Ba₃O₆W (space group P1, #1) by r²SCAN → electrons per atom (filled shells, Ba 5p) 5.9, band centre from the valence band top (filled shells, Ba 5p) -10.74 eV, electrons per atom (filled shells, W 5d) 3.1, band centre from the valence band top (filled shells, W 5d) -3.74 eV, electrons per atom (filled shells, O 2p) 5.1, band centre from the valence band top (filled shells, O 2p) -1.77 eV
SeS (space group P212121), As substituting for S (site 2 of 2), 1 in 16 by r2SCAN+D3(BJ) → net spin moment of the cell 1 μB, largest spin moment on one atom 0.268 μB
AgAsO₄Sr (space group Cmcm, #63), oxygen vacancy defect, site 8f at 0 0.25 0.56 by DD-RSH-CAM (remark: further charges may be stable) → transition level above valence band (+2/0) 1.19 eV, transition level below conduction band (+2/0) 3.88 eV
Na2Y2NpS6 (space group C2/m) by r2SCAN+rVV10 → energy above hull 34 meV/atom, cohesive energy 5.16 eV/atom, density 4.04 g/cm³, formation energy with spin-orbit coupling -2.038 eV/atom
Cd2Mn3O8 (space group C2/m) by r2SCAN+U → mean Bader charge (Cd) 1.40 e, mean Bader charge (Mn) 2.00 e, mean Bader charge (O) -1.10 e
orthorhombic InO₄V, neutral vanadium vacancy defect, V-rich by r²SCAN → formation energy 12.8 eV
La2IrPd3Ge4 (space group P4mm) by r²SCAN → colour CIELAB (L*) 72, colour CIELAB (a*) 7, colour CIELAB (b*) 9, colour CIELAB (C*) 11
Nb₅PSi₂ (space group I4/mcm, #140) by r²SCAN → interband ε2 (3 eV) 16, interband ε2 (5 eV) 12